First-principles data

| formula | theory | total solar absorptance of a smooth, flat surface [%] | plasmonic FOM (−Re ε/Im ε) at 1064 nm | reflectance at 1064 nm [%] | daylight transmittance at a film thickness of 10 nm [%] | reflectivity difference ΔR between polarisations at λ = 1064 nm [points] |
|---|---|---|---|---|---|---|
| trigonal barium disilicide | r2SCAN+rVV10 | 58 | 0.00 | 37 | 34 | 10 |